Computed values

Task: estimate the PET-MAD-S 1.6 (machine-learned potential) result for Heusler LiPd2Ge (space group Fm-3m).
Answer: conventional cell volume 219.0 Å³ and number of atoms in the cell 16

Task: estimate the GGA-PBEsol result for AgZn2AlS4 (space group I-42m).
Answer: conventional cell volume (16 atoms) 319.2 Å³ and volume per atom 19.95 Å³